{"compound": "Ba2Si5N8", "space_group": "Pmn21", "system": "Ni on Si's site, site 4b at 0.25 0.66 0.19, in the growth that favours it most", "method": "r2SCAN with HSE06 band edges", "remark": "further charges may be stable", "formation energy at the VBM for charge state 0 [eV]": 4.00, "formation energy at the VBM for charge state -1 [eV]": 4.97, "formation energy at the VBM for charge state -2 [eV]": 7.36, "formation energy at the VBM for charge state -3 [eV]": 11.37, "formation energy at the VBM for charge state -4 [eV]": 16.39}
{"compound": "SrGeTeO6", "space_group": "P312, trigonal", "system": "oxygen self-interstitial (O_i), under the most favorable growth conditions for the defect", "method": "r2SCAN with HSE06 band edges", "formation energy at the VBM for charge state 0 [eV]": 2.95, "formation energy at the VBM for charge state -1 [eV]": 7.11}